Within HSE12s+SOC, the Hf-Zn-Al compound Hf5Zn4Al in P4/mmm, no. 123 is found to have a unit-cell volume of 182.4 Å³, a number of atoms in the cell of 10 and a volume per atom of 18.24 Å³.

Within DFT (r2SCAN), Co3PtSi4 (cobalt platinum silicide) in R3, no. 146 is found to have a unit cell volume (hexagonal axes) of 275.3 Å³ and a number of formula units Z of 3.

Within DFT (r2SCAN), KAcS2 (potassium actinium sulfide) in R-3m, no. 166 is found to have a unit cell volume (hexagonal axes, 12 atoms) of 375.1 Å³.

Within MACE-MPA-0 (machine-learned potential), MnFe7 in I4/mmm is found to have a cell volume (Z = 2) of 186.6 Å³.